[r²SCAN] Cs2S (space group Pnma): volume of the conventional unit cell = 488.5 Å³, number of formula units Z = 4, volume per atom = 40.71 Å³